Computed values

With SevenNet-0 (machine-learned potential), we obtain for Si2TiO6 (P-3m1, No. 164) a unit cell volume of 76.31 Å³, a number of atoms in the cell of 9 and a volume per atom of 8.479 Å³.
Calculations on V8Al (I4/mmm, No. 139) with r2SCAN yield a unit cell volume (18 atoms) of 247.1 Å³.
With r2SCAN, we obtain for Ir2SnSb4Te (Pnnm, No. 58) a conventional cell volume (32 atoms) of 817.6 Å³ and a volume per atom of 25.55 Å³.
With PET-OMAD-S (machine-learned potential), we obtain for hcp Rh a unit-cell volume (2 atoms) of 26.95 Å³.
Calculations on LiScO2 (I4_1/amd, No. 141) with r2SCANh yield a volume of the conventional unit cell (16 atoms) of 161.4 Å³ and a volume per atom of 10.09 Å³.
With r2SCAN, we obtain for RhIn3 (P4_2/mnm, No. 136) a unit-cell volume (Z = 4) of 356.1 Å³.
With PBEsol, we obtain for Ra3BaO4 (Cmmm, No. 65) a unit cell volume of 356.5 Å³ and a number of atoms in the cell of 16.
With r2SCAN, we obtain for FeCo3Ni2 (Amm2) a unit cell volume (Z = 2) of 130.4 Å³.
With LDA, we obtain for CdI2-type MgI2 a conventional cell volume (Z = 1) of 96.17 Å³.
Calculations on hcp Pb with PBE yield a unit-cell volume of 63.37 Å³, a number of atoms in the cell of 2 and a volume per atom of 31.68 Å³.
Calculations on PdPtBr6 (R-3, No. 148) with PET-OMat-S (machine-learned potential) yield a volume of the unit cell (hexagonal axes) of 650.2 Å³ and a number of formula units Z of 3.
Calculations on TaNbGe2 (R-3m) with LDA yield a volume of the conventional unit cell (hexagonal axes, 12 atoms) of 207.9 Å³.
Calculations on InI (Cmcm, No. 63) with PBEsol yield a volume of the unit cell of 277.2 Å³ and a number of atoms in the cell of 8.
With r2SCAN, we obtain for CdZn3Se3Te (Imm2, No. 44) a conventional cell volume of 820.4 Å³ and a number of atoms in the cell of 32.
With r2SCAN, we obtain for Hf6MnRh5 (Immm, No. 71) a unit cell volume (Z = 2) of 407.0 Å³.
With PBEsol, we obtain for ScNaV2O7 (C2) a conventional cell volume (22 atoms) of 298.5 Å³.